Simulation summary

TiNb4 (space group I4/m)
functional: r2SCAN
Allen-Dynes logarithmic average frequency ωln calculated with the r2SCAN functional: 12.8 meV
clean-limit London penetration depth (r2SCAN): 55 nm
clean-limit coherence length: 8 nm
relative width of the superconducting gap distribution on the Fermi surface (r2SCAN functional): 24 %
λ⟨ω²⟩ (r2SCAN): 414 meV²

B2NP (space group Pmn21)
functional: r2SCAN+D4
cell volume per atom: 8.6 Å³/atom

C20H14MnO10 (space group P-1, triclinic)
functional: r2SCAN+rVV10
depth of the other spin channel's band edge below the valence band maximum: 2.02 eV
absolute difference between majority- and minority-spin CBM energies: 0.03 eV

C28H22CuN8O6 (space group P-1), (101) surface, ending in H (out of CuH6O2) over H (out of H2O), CH (out of C2H3), CN (out of C2N), N, C2H (out of C3H2), half a plane of C, CH, half a plane of C, N, CH (out of C3H2), C2N, C (out of C2N), CH2 (out of C2H3), C, CO, HO (out of H2O), CuH5O2 (out of CuH6O2) and H2O
functional: r2SCAN+rVV10
isotropic surface stress f (tensile positive): 0.1 N/m

Pb2Se4SnZn (space group Pm, monoclinic)
functional: WC
remark: doubtful: it includes the strain energy of another functional's geometry
enthalpy of formation: -0.40 eV per atom

CaCr(CO3)2 (space group P-1)
functional: r2SCAN+U
elastic stiffness constant C45: 0.3 GPa
elastic stiffness constant C46: -2.6 GPa
elastic stiffness constant C56: -27.9 GPa

Sr2MgCu3Sn4 (space group P-4m2)
functional: r2SCAN
enthalpy of formation: -0.38 eV per atom

Ag2Se2Sr (space group P-3m1, trigonal)
functional: a photodiode's simulation (drift-diffusion, with HSE06's gap and AMSET on r2SCAN's bands)
photodiode cut-off frequency: 25.85 GHz
product of 3 dB bandwidth and QE: 25.77 GHz
saturation current density J_sat: 4714.6 A/cm²
QE at 405 nm: 100 %